Simulation summary

Crystal & System & Functional & Seebeck coefficient at 600 K (doping 1e+18 per cm³) [μV/K] & Seebeck coefficient at 600 K (doping 1e+19 per cm³) [μV/K] & Seebeck coefficient at 600 K (doping 1e+20 per cm³) [μV/K] \\
\hline
tetragonal CsPbBr$_{3}$ & p-type conduction & r2SCAN+SOC & 388 & 202 & 75 \\